Calculated properties

crystal & space group & system & theory & remark & defect formation energy E^f for a mid-gap Fermi level [eV] \\
\hline
cubic Mg3BiN & No. 221 & substitutional O on the Bi site (OBi), in the growth regime where the defect forms most readily & r2SCAN with HSE06 band edges & - & 2.39 \\
MgCuAs & P4/nmm & C on As's site, in the growth that favours it most & r2SCAN with HSE06 band edges & - & 3.33 \\
monoclinic Ag2CO3 & - & Cu at an interstitial site (Cu_i), equilibrated with the crystal's decomposition phases & r2SCAN with HSE06 band edges & - & 1.88 \\
chalcopyrite MgSiAs2 & - & Si interstitial (Si_i), in the growth regime where the defect forms most readily & r2SCAN with HSE06 band edges & further charges may be stable & 3.02 \\
tetragonal AlPS4 & No. 112 & S vacancy (VS), in the growth regime where the defect forms most readily & r2SCAN+rVV10 with HSE06 band edges & - & 1.69 \\
stannite Cu2ZnSiTe4 & - & substitutional Al on the Si site (AlSi), in the growth regime where the defect forms most readily & r2SCAN+rVV10 with HSE06 band edges & - & -0.05 \\
rhombohedral Y6TeO12 & No. 148 & H at an interstitial site (H_i), in the growth regime where the defect forms most readily & r2SCAN with HSE06 band edges & further charges may be stable & 0.62 \\
CaAl2SiO6 & Cc & Ce on Ca's site, in the growth that favours it most & r2SCAN with HSE06 band edges & further charges may be stable & -0.34 \\
cubic Ba2YTaO6 & No. 225 & O vacancy (VO), in the growth regime where the defect forms most readily & r2SCAN with HSE06 band edges & further charges may be stable; The perfect crystal gains by a distortion that a defect or a carrier set off in another calculation, so it is probably unstable at 0 K, and these numbers are for the undistorted form & -1.21 \\
WMoS4 & Cmm2 & Mo on W's site, in the growth that favours it most & r2SCAN+rVV10 with HSE06 band edges & - & -0.03 \\
monoclinic CsOH·3H2O & No. 14 & Cu at an interstitial site (Cu_i), in the growth regime where the defect forms most readily & r2SCAN+rVV10 with HSE06 band edges & further charges may be stable & 1.49 \\
rutile GeO2 & No. 136 & substitutional N on the O site (NO), in the growth regime where the defect forms most readily & r2SCAN with HSE06 band edges & - & 2.58 \\
hexagonal SrCuSb & No. 194 & Sb interstitial (Sb_i), in the growth regime where the defect forms most readily & r2SCAN+rVV10 with HSE06 band edges & further charges may be stable & 1.98 \\
monoclinic HgCd2S3 & No. 9 & substitutional F on the S site (FS), 4a site, fractional coordinates 0.37, 0.42, 0.12, growth limit where the defect forms most readily & r2SCAN+rVV10 with HSE06 band edges & - & 0.59 \\
Sr2ZnN2 & I4/mmm & interstitial H, in the growth that favours it most & r2SCAN with HSE06 band edges & further charges may be stable & 0.34 \\
α-As2Te3 & - & substitutional Zr on the As site (ZrAs), Wyckoff position 4i (0.29, 0, 0.86), at the chemical potential limit that most favours the defect & r2SCAN+rVV10 with HSE06 band edges & further charges may be stable & 0.76 \\
orthorhombic ordered Hg0.5Zn0.5Se & No. 33 & substitutional Pm on the Hg site (PmHg), in the growth regime where the defect forms most readily & r2SCAN+rVV10 with HSE06 band edges & - & 0.96 \\
AgZn2AlTe4 & I-42m & Zn on Al's site, in the growth that favours it most & r2SCAN+rVV10 with HSE06 band edges & - & -0.11 \\
Ba2LaSbO6 & R-3 & N on O's site, in the growth that favours it most & r2SCAN with HSE06 band edges & - & 2.34 \\
orthorhombic BiO(IO3) & No. 29 & Bi interstitial (Bi_i), equilibrated with the crystal's decomposition phases & r2SCAN+rVV10 with HSE06 band edges & - & 4.84 \\
monoclinic Cu2GaAlSe2S2 & No. 5 & S vacancy (VS), in the growth regime where the defect forms most readily & r2SCAN with HSE06 band edges & - & 1.97 \\
monoclinic PdGeSeS2 & No. 12 & substitutional F on the Se site (FSe), in the growth regime where the defect forms most readily & r2SCAN+rVV10 with HSE06 band edges & - & 1.78 \\
rhombohedral TlDySe2 & No. 166 & Se-on-Tl antisite (SeTl), in the growth regime where the defect forms most readily & r2SCAN+rVV10 with HSE06 band edges & further charges may be stable & 0.39 \\
orthorhombic Mg2(BO3)F & No. 62 & substitutional Be on the B site (BeB), in the growth regime where the defect forms most readily & r2SCAN with HSE06 band edges & - & 0.78 \\